Simulation summary

Task: estimate the rVV10 result for C5H16N2O10P2 (space group #2) (under an applied pressure of 0.5 GPa) (remark: doubtful).
Answer: reciprocal of the direction-averaged inverse hole effective mass 7.858 mₑ

Q: What does rev-vdW-DF2 give for W3Se2Te4 (space group #156) (uniaxial [1-100] strain of -1.6%)?
A: The reciprocal of the direction-averaged inverse hole effective mass is 0.685 mₑ, the E_strain is 2.930 meV per atom and the uniaxial stress (tension positive) is -2.386 GPa.

Q: What does SCAN give for wurtzite-derived Mg2PN3 (+2.4% equibiaxial strain in (100), other strain components zero)?
A: The reciprocal of the direction-averaged inverse hole effective mass is 1.196 mₑ.

Q: What does r2SCAN give for PbB2ZrS6 (space group #148)?
A: The reciprocal of the direction-averaged inverse hole effective mass is 0.646 mₑ and the maximum zone-centre vibrational frequency of the computational cell is 816.5 cm-1.

Task: estimate the HLE16 result for pyrochlore-type La2Zr2O7 (+2% equibiaxial strain in (001), other strain components zero) (remark: doubtful).
Answer: reciprocal of the direction-averaged inverse hole effective mass 0.981 mₑ

Task: estimate the PBEsol result for CdIn4P4Se (space group #160).
Answer: reciprocal of the direction-averaged inverse hole effective mass 0.117 mₑ

Task: estimate the PBEsol+U result for H4CuO2Br2 (space group #12) (remark: not the ground state; doubtful).
Answer: reciprocal of the direction-averaged inverse hole effective mass 1.471 mₑ

Q: What does PBEsol give for Li2LaBiSe3S (space group #6)?
A: The reciprocal of the direction-averaged inverse hole effective mass is 0.455 mₑ, the G_VRH is 19.87 GPa, the Young's modulus E in the Hill approximation is 50.96 GPa, the maximum zone-centre vibrational frequency of the computational cell is 252.2 cm-1, the mixing energy relative to Li2LaBiSe4 and Li2LaBiS4 in the P2/m structure is -4.137 meV per atom and the Hill-averaged Poisson ratio is 0.282.

Q: What does PBEsol give for Rb3KIn4Bi4H4 (space group #160) (same cell size and shape as Rb3KIn4Sb4H4) (remark: doubtful: the gap is so narrow that the bands may be inverted)?
A: The reciprocal of the direction-averaged inverse hole effective mass is 0.144 mₑ.